Simulation summary

crystal & space group & functional & result \\
\hline
Ge2MoS7 & P21/m & r2SCAN+rVV10 & unit-cell volume (40 atoms) 789.2 Å³; volume per atom 19.73 Å³ \\
Pt2Cd & P-3m1 & HSE06 & unit-cell volume (3 atoms) 48.86 Å³ \\